Calculations on OsSe2 (space group P42/mnm) with optB88-vdW yield a cell volume of 127.2 Å³ and a number of formula units Z of 2.
With r²SCAN, we obtain for tetragonal TaRu$_{2}$Pt (space group P4/mmm, tetragonal) a cell volume V (Z = 1) of 59.00 Å³.
Calculations on hexagonal zirconium ditelluride (space group P6$_{3}$mc, hexagonal) with rev-vdW-DF2 yield a volume of the unit cell (6 atoms) of 182.5 Å³.
With MACE-MPA-0 (machine-learned potential), we obtain for monoclinic YScTa$_{2}$O$_{8}$ (space group P2, monoclinic) a volume of the conventional unit cell of 151.2 Å³ and a number of atoms in the cell of 12.
With PBEsol, we obtain for monoclinic ZnInGa (space group C2/m, monoclinic) a conventional cell volume (12 atoms) of 231.7 Å³ and a volume per atom of 19.31 Å³.
Calculations on rhombohedral RhCu$_{5}$ (space group R32, rhombohedral) with PBEsol yield a volume of the unit cell (hexagonal axes, 18 atoms) of 212.7 Å³.
With PBEsol, we obtain for orthorhombic WMo$_{2}$CoRu (space group Fmm2, orthorhombic) a unit-cell volume (Z = 4) of 281.5 Å³ and a volume per atom of 14.08 Å³.
With r²SCAN, we obtain for orthorhombic Y$_{4}$Ni$_{3}$Zn (space group Pmm2, orthorhombic) a volume of the unit cell (8 atoms) of 166.5 Å³.